Simulation summary

* Hf₂CSn (space group R3m, rhombohedral): DFT (LDA) formation energy -0.86 eV per atom
* Rb₃ErBi₂S₆ (rubidium erbium bismuth sulfide) (space group C2/m, monoclinic): r2SCAN+rVV10 formation energy -1.35 eV per atom
* intermetallic LaCu₉Ag₂ (space group R-3m, rhombohedral): DFT (r2SCAN) formation energy -0.06 eV per atom
* intermetallic Ru₂RhCo (space group P2/m, monoclinic): DFT (PBEsol) formation energy 0.14 eV per atom